First-principles data

| Crystal | Symmetry | Method | Result |
|---|---|---|---|
| NiRh2InB | P4/mmm, No. 123 | r2SCAN | NN Ni–B separation 1.94 angstrom; NN Rh–B separation 2.05 angstrom; NN Rh–In separation 2.83 angstrom |
| TiRuIrGa | F-43m | HSE06+SOC | S_undoped(300 K) with DOS scattering 855 uV/K; S_undoped(600 K) with DOS scattering 433 uV/K; S_undoped(900 K) with DOS scattering 298 uV/K |